formula & symmetry & case & theory & remark & result \\
\hline
safflorite (CoAs₂) & Pnnm, No. 58 & (010)-oriented surface, top layer As, then Co & r²SCAN & - & work function 4.99 eV \\
Ba3CeTe7 & Imm2 & temperature: 600, bands: hse06, carriers: holes, doping: 19 & strained cells' stresses (r²SCAN+rVV10) & - & longitudinal modulus, as AMSET was given it 52 GPa \\
GaF₃ & Pm3̄m, No. 221 & - & r²SCAN shifted to the HSE06 gap & - & onset of direct absorption at 10 per μm 8.39 eV; direct absorption at 589 nm 0.00 per μm; efficiency of an ideal solar cell 0.5 μm thick by direct absorption 0.0 % \\
Sr₃AsP & P2₁/c, No. 14 & - & r²SCAN+rVV10 & - & volume 31.4 Å³/atom \\
Ni15Sb4As & P4/mmm & - & r²SCAN & - & magnetisation 0.085 T; spin polarisation at Fermi level 18 % \\
CsTbCdTe₃ & Cmcm, No. 63 & - & r²SCAN+rVV10 & - & rms displacement along one axis at 0 K (Cs) 0.051 Å; rms displacement along one axis at 0 K (Tb) 0.039 Å; rms displacement along one axis at 0 K (Cd) 0.046 Å; rms displacement along one axis at 0 K (Te) 0.042 Å \\
GaSe₂ & P1, No. 1 & hole-type charge carriers & r²SCAN + spin-orbit coupling & The undoped crystal's own electrons and holes change the coefficient by 10 μV/K or more up to 10¹⁸ per cm³ at 900 K, and the second set's often at heavier doping and lower temperature too. Those values hang on the gap, and on giving electrons and holes the same relaxation time. r2SCAN usually makes a gap too narrow. HSE06 gives these bands a gap of 1.57 eV & highest power factor over relaxation time (300 K) 8.7 ×10¹⁰ W/(m K² s); highest power factor over relaxation time (600 K) 22 ×10¹⁰ W/(m K² s); highest power factor over relaxation time (900 K) 34 ×10¹⁰ W/(m K² s) \\
CaInTe₂ & P4/mmm, No. 123 & - & r²SCAN+rVV10 & - & quadrupole coupling size (In) 36.3 MHz; highest NQR line (In) 6.04 MHz \\
RbAlAsH & P6₃mc, No. 186 & on the lattice of RbAlPH & HSE & - & elastic constant C33 64.79 GPa; elastic constant C44 26.31 GPa; Poisson's ratio (Hill average) 0.265; longitudinal speed of sound in a polycrystal 4.832 km/s; transverse speed of sound in a polycrystal 2.731 km/s; elastic Debye temperature 324.0 K \\
La₂AgScSe₅ & Cmc2₁, No. 36 & - & r²SCAN+rVV10 shifted to the HSE06 gap & - & refractive index at long wavelengths 3.01; electronic permittivity 9.07; refractive index at 589 nm 3.31; birefringence at long wavelengths 0.058; birefringence at 589 nm 0.205; onset of direct absorption at 1 per μm 1.26 eV \\
amorphous InGeSe (atomic ratio In:Ge:Se = 20:49:31) & - & - & r²SCAN+rVV10 & a learned potential made the glass & density 5.396 g/cm³; Young's modulus 49.984 GPa; mean coordination 3.593; mean bond length 2.591 Å; formation energy -0.141 eV/atom \\
Rb2BiF7 & C2/c & - & r²SCAN shifted to the HSE06 gap & - & refractive index at long wavelengths 1.55; electronic permittivity 2.39; refractive index at 589 nm 1.56; birefringence at long wavelengths 0.040; birefringence at 589 nm 0.041; Abbe number 38 \\
LiZn₂F₅ & Cmcm, No. 63 & - & r²SCAN & - & distance to the next valence band 0.03 eV \\
amorphous Ti–Ta–Zr–O (12.2 at.% Ti, 11.6 at.% Ta, 7.5 at.% Zr and 68.6 at.% O) & - & - & r²SCAN+rVV10 & a learned potential made the glass & electronic dielectric constant 4.80; static dielectric constant 24.6 \\
CrFe₂Si₃ & Cmmm, No. 65 & - & PBEsol+DMFT & - & largest lasting moment of a d shell in the paramagnet 0.831 μB; largest instantaneous moment of a d shell 2.077 μB; mass enhancement of the quasiparticles 2.129 \\
La₂NiGa₂ (010) surface & Cmcm, No. 63 & no spin & r²SCAN & - & surface energy 0.84 J/m2 \\